DFT results

We ran r2SCAN meta-GGA on Cu<sub>3</sub>ZnGe (R-3m) and found that its shortest Cu–Ge distance is 2.46 angstrom and its shortest Cu–Zn distance is 2.54 angstrom. We ran r2SCAN+rVV10 on Sr3Ga2P4 (Pnnm) and found that its shortest Ga–P distance is 2.38 angstrom and its shortest Sr–P distance is 2.99 angstrom.